[PET-OMat-S (machine-learned potential)] Na3CrI6 in P-31c: cell volume V (20 atoms) = 757.7 Å³
[PBEsol] Cs₃FeO₄ in I4/mmm, No. 139: cell volume = 353.0 Å³, number of atoms in the cell = 16, volume per atom = 22.06 Å³
[PBE] BiSeCl in Pnma, No. 62: conventional cell volume = 418.0 Å³, number of formula units Z = 4, volume per atom = 34.83 Å³
[r2SCAN] ZrNbPt12Sb2 in I4/mmm: cell volume V (Z = 2) = 523.4 Å³
[r2SCAN+U] Rb2SrPuBr6 in P21/c: conventional cell volume = 772.6 Å³, number of atoms in the cell = 20
[HSEsol+SOC] Sn₂GeSi₅ in Cmm2, No. 35: conventional cell volume = 371.6 Å³, number of atoms in the cell = 16
[LDA] Cu2AlInTe4 in I-4: volume of the unit cell = 437.4 Å³, number of formula units Z = 2
[PBEsol] Ag₂HgSiO₄ in Pc, No. 7: unit cell volume = 224.1 Å³, number of formula units Z = 2